Simulation summary

With WC, we obtain for cubic TiAuIn intermetallic (F-43m) an enthalpy of formation of -0.34 eV per atom.
Calculations on trigonal Gd3N2S (P-3m1) with r²SCAN yield a n(Gd 5d) per atom summed over filled states of 1.6, a barycentre of the filled part of the Gd 5d band referenced to the Fermi energy of -3.51 eV, a n(Gd 4f) per atom summed over filled states of 7.1, a barycentre of the filled part of the Gd 4f band referenced to the Fermi energy of -5.32 eV, a n(N 2p) per atom summed over filled states of 4.1 and a barycentre of the filled part of the N 2p band referenced to the Fermi energy of -3.45 eV.
With r²SCAN+rVV10 with HSE06 band edges, we obtain for the Au(110)/ML SnSe2 contact (remark: this method failed a lab check: a barrier's change between two contacts, against spectra) an n-type Schottky barrier height of 0.0405 eV and a p-type Schottky barrier height of 1.39 eV.
With r²SCAN+rVV10 with HSE06 band edges, we obtain for a film of low-temperature CrI3(0001) on cubic Ge(111) a valence-band edge of CrI3 above that of Ge of -1.05 eV and a conduction-band edge of CrI3 above that of Ge of -0.247 eV.
Calculations on Gd3Y13O23 (P1) with HSE06 yield a calculated bandgap of 1.67 eV.
With r²SCAN+rVV10, we obtain for a (10-2)-oriented surface of triclinic C4H14F2N2O10P2U2 (P-1) (terminated by OF over 2 H) an energy of occupied surface states above the valence band maximum of 0.33 eV and a mean in-plane tensile surface stress of 0.1 N/m.
With r²SCAN shifted to the HSE06 gap, we obtain for LiSr2(CN2)Br3 (Fd-3m) an optical absorption edge at 10 μm⁻¹ (direct transitions only) of 6.01 eV, a coefficient of direct absorption for 589 nm light of 0.00 per μm and an ideal solar cell efficiency for a 0.5 μm thick absorber with direct absorption only of 0.0 %.
Calculations on tetragonal HfCd intermetallic (P4/nmm) with PBEsol yield a crystal density of 11.71 g/cc, an average nearest-neighbor distance ⟨d_NN⟩ of 3.032 Å, a unit cell dimension a of 3.032 Å, a c-axis lattice parameter of 8.973 Å and a mean distance between the cadmium site and the 14 closest atoms of 3.256 Å.
Calculations on a (011)-oriented surface of monoclinic Ag2Sn2Te3 (silver tin telluride) (P21/c) with r²SCAN+rVV10 yield a surface energy γ of 0.38 J m-2.
With LDA, we obtain for a (110)-oriented surface of cubic NbCr intermetallic (Pm-3m) (4.3 Å thin film) (remark: doubtful: it includes the strain energy of another functional's geometry) a surface energy γ of 3.04 J m-2.
With r²SCAN, we obtain for orthorhombic Sr2Au2Pb intermetallic (Cmmm) an ε_1 at 633 nm of -1.6 and an Im(ε) at 633 nm of 10.
Calculations on monoclinic BaPtO3 (barium platinum oxide) (C2/m) with HSE06 yield a calculated direct band gap of 3.76 eV, a calculated electronic band gap E_g with SOC included of 3.41 eV and a calculated minimum direct band gap with spin-orbit coupling of 3.62 eV.